Crystal	Space group	Method	Magnetic moment [μB/formula unit]
MoReSi4	P4/mmm	DFT (r2SCAN)	0.00
sulvanite-type Cu3TaSe4	P-43m	r²SCAN+rVV10	0.00